We ran HSE06 + spin-orbit coupling on electrons in cubic perovskite RbHgF3 (space group Pm-3m) and found that its (S²σ/τ)_max at T = 300 K is 2.6 ×10¹⁰ W/(m K² s), its (S²σ/τ)_max at T = 600 K is 7.2 ×10¹⁰ W/(m K² s) and its (S²σ/τ)_max at T = 900 K is 13 ×10¹⁰ W/(m K² s).
When the 193Ir Mössbauer spectrum of Ir7Zn5B3 (space group Pmma) is calculated with r2SCAN meta-GGA, the average isomer shift relative to Ir metal is -0.69 mm/s.
We ran r2SCAN+rVV10 with HSE06 band edges on MoSi$_{2}$ (001) [I4/mmm]/AlSb (110) [F$\bar{4}$3m] (remark: this method failed a lab check: a barrier's change between two metals on one substrate) and found that its Φ$_{Bn}$ is 1.18 eV and its Φ$_{Bp}$ is 0.371 eV.
When SrYAgS$_{3}$ (space group Pnma) is calculated with r2SCAN shifted to the HSE06 gap, the long-wavelength index of refraction is 2.39, the high-frequency dielectric constant ε$_{∞}$ is 5.71, the optical constant n at 589 nm is 2.54, the long-wavelength birefringence is 0.021, the birefringence (λ = 589 nm) is 0.035 and the E$_{onset}$ (direct absorption, α = 1/μm) is 2.58 eV.